DFT results

Calculations on the point defect C_As in calcium gallium arsenide CaGa2As2 (space group R-3m) with HSE yield an acceptor level (0/1-) above E_v of 0.00 eV and an acceptor level (0/1-) below E_c of 0.40 eV.
With r2SCAN with HSE06 band edges, we obtain for the point defect Sn_i in hafnium tin oxide HfSnO4 (space group Cmmm) (remark: further charges may be stable) a transition level (4+/2+) above E_v of 2.88 eV, a transition level (4+/2+) below E_c of 1.24 eV and a transition level (2+/0) above E_v of 3.66 eV.
With r2SCAN with HSE06 band edges, we obtain for interstitial H in Bi2Ge3O9 (space group P63/m) a transition level (1+/1-) above E_v of 3.29 eV and a transition level (1+/1-) below E_c of 1.24 eV.
Calculations on the point defect V_Sb in Ba2Li2SbAs (space group P-6m2) with HSE (remark: further charges may be stable) yield a double donor level (2+/1+) above E_v of 0.42 eV, a double donor level (2+/1+) below E_c of 0.92 eV, a donor level (1+/0) above E_v of 1.33 eV and a donor level (1+/0) below E_c of 0.01 eV.
Calculations on the point defect Cl_O in tilasite (CaMgAsO4F) (Wyckoff site 8f, x = 0.18, y = 0.44, z = 0.92) with HSE yield a transition level (1+/1-) above E_v of 4.14 eV and a transition level (1+/1-) below E_c of 2.18 eV.
Calculations on the point defect Be_B in cristobalite-type BAsO4 with HSE yield an acceptor level (0/1-) above E_v of 1.45 eV and an acceptor level (0/1-) below E_c of 5.41 eV.
Calculations on the point defect Mg_Y in yttrium bismuth selenide YBiSe3 (space group P2_1/m) with HSE yield an acceptor level (0/1-) above E_v of 0.01 eV and an acceptor level (0/1-) below E_c of 1.90 eV.
Calculations on substitutional vanadium on the Ga site in barium neodymium gallium oxide BaNdGaO4 (space group P2_12_12_1) with HSE (remark: 4f levels left out) yield a double donor level (2+/1+) above E_v of 2.37 eV, a double donor level (2+/1+) below E_c of 3.11 eV, a donor level (1+/0) above E_v of 3.36 eV, a donor level (1+/0) below E_c of 2.11 eV, a transition level (0/2-) above E_v of 4.62 eV and a transition level (0/2-) below E_c of 0.86 eV.
Calculations on the point defect Sc_Ta in wolframite-type TaScO4 with HSE (remark: further charges may be stable) yield a triple donor level (3+/2+) above E_v of 0.48 eV, a triple donor level (3+/2+) below E_c of 5.34 eV, a transition level (2+/0) above E_v of 1.09 eV, a transition level (2+/0) below E_c of 4.73 eV, an acceptor level (0/1-) above E_v of 1.23 eV and an acceptor level (0/1-) below E_c of 4.59 eV.
Calculations on Sb on Te's site in CaTiTeO6 (space group P312) with r2SCAN with HSE06 band edges (remark: further charges may be stable) yield an acceptor level (0/1-) above E_v of 1.37 eV and an acceptor level (0/1-) below E_c of 2.92 eV.
Calculations on the point defect Ti_Ta in calcium bismuth tantalum oxide CaBi2Ta2O9 (space group Cmc2_1) with r2SCAN with HSE06 band edges (remark: further charges may be stable) yield a transition level (1+/1-) above E_v of 0.82 eV, a transition level (1+/1-) below E_c of 3.43 eV, a double acceptor level (1-/2-) above E_v of 4.03 eV and a double acceptor level (1-/2-) below E_c of 0.22 eV.
Calculations on Se on Si's site in Ag2SiSe3 (space group P21/c) with HSE (remark: further charges may be stable) yield an acceptor level (0/1-) above E_v of 1.02 eV, an acceptor level (0/1-) below E_c of 0.66 eV, a double acceptor level (1-/2-) above E_v of 1.05 eV and a double acceptor level (1-/2-) below E_c of 0.63 eV.
With DD-RSH-CAM, we obtain for Hf on Ba's site in BaHfN2 (space group P4/nmm) (remark: further charges may be stable) a double donor level (2+/1+) above E_v of 1.95 eV and a double donor level (2+/1+) below E_c of 0.66 eV.
Calculations on Ag vacancy in Sr2YAg5S6 (space group C2/m) (site 4i at 0.35 0 0.04) with r2SCAN with HSE06 band edges yield an acceptor level (0/1-) above E_v of 0.06 eV and an acceptor level (0/1-) below E_c of 2.23 eV.
With HSE, we obtain for As on Te's site in Cs2Te2 (space group Pbam) a donor level (1+/0) above E_v of 0.07 eV, a donor level (1+/0) below E_c of 1.76 eV, an acceptor level (0/1-) above E_v of 0.93 eV and an acceptor level (0/1-) below E_c of 0.90 eV.
With DD-RSH-CAM, we obtain for the point defect H_i in Mg3TeO6 (space group R-3) a transition level (1+/1-) above E_v of 5.86 eV and a transition level (1+/1-) below E_c of 1.37 eV.